First-principles data

r²SCAN+rVV10 and r²SCAN run on TlSn₂Br₅ [I4/mcm] finished: strongest infrared line = 14 cm-1, strongest infrared line's intensity = 850 km/mol, total infrared intensity = 1440 km/mol, highest polar longitudinal frequency = 184 cm-1
r²SCAN+U and HSE06 run on CuZnNiF6 [P42nm] finished: strongest infrared line = 435 cm-1, strongest infrared line's intensity = 752 km/mol, total infrared intensity = 2007 km/mol, highest polar longitudinal frequency = 553 cm-1
r²SCAN run on CsNaTiF₆ [Pbcm] finished: strongest infrared line = 549 cm-1, strongest infrared line's intensity = 714 km/mol, total infrared intensity = 2820 km/mol, highest polar longitudinal frequency = 667 cm-1
r²SCAN run on Ba₂HfTiO₆ [P4mm] finished: strongest infrared line = 173 cm-1, strongest infrared line's intensity = 7099 km/mol, total infrared intensity = 13854 km/mol, highest polar longitudinal frequency = 761 cm-1
r²SCAN run on AgSi2BO6 [C2/c] finished: strongest infrared line = 978 cm-1, strongest infrared line's intensity = 1834 km/mol, total infrared intensity = 8726 km/mol, highest polar longitudinal frequency = 1228 cm-1
r²SCAN run on Ba₃B₆O₁₁(OH)₂ [Pc] finished: strongest infrared line = 1020 cm-1, strongest infrared line's intensity = 2436 km/mol, total infrared intensity = 21406 km/mol, highest polar longitudinal frequency = 3437 cm-1
r²SCAN run on Ba₂GaTaO₆ [Fm-3m] finished: strongest infrared line = 214 cm-1, strongest infrared line's intensity = 6048 km/mol, total infrared intensity = 10870 km/mol, highest polar longitudinal frequency = 671 cm-1
r²SCAN+rVV10 and r²SCAN run on MgSb2F12 [P-1] finished: strongest infrared line = 603 cm-1, strongest infrared line's intensity = 477 km/mol, total infrared intensity = 3063 km/mol, highest polar longitudinal frequency = 729 cm-1
PBEsol+U run on SrCaCo(PO₄)₂ [P-1] finished: strongest infrared line = 918 cm-1, strongest infrared line's intensity = 951 km/mol, total infrared intensity = 8375 km/mol, highest polar longitudinal frequency = 1126 cm-1
r²SCAN+rVV10 and r²SCAN run on CaSb₂S₄ [C2] finished: strongest infrared line = 209 cm-1, strongest infrared line's intensity = 406 km/mol, total infrared intensity = 3877 km/mol, highest polar longitudinal frequency = 361 cm-1
r²SCAN run on CsHf2(PO4)3 [R-3c] finished: strongest infrared line = 1004 cm-1, strongest infrared line's intensity = 8640 km/mol, total infrared intensity = 19463 km/mol, highest polar longitudinal frequency = 1210 cm-1